[PET-MAD-S 1.6 (machine-learned potential)] Ga7AlP2Sb6 [No. 160]: cell volume (hexagonal axes) = 1283 Å³, number of formula units Z = 3
[DFT (LDA)] L12 Pt3In: volume of the unit cell (4 atoms) = 62.71 Å³
[AM05] Ge3SeTe2 [No. 71]: volume of the conventional unit cell (Z = 2) = 302.5 Å³
[DFT (r2SCAN)] GdOsB2 [Pnma]: unit cell volume = 202.1 Å³, number of atoms in the cell = 16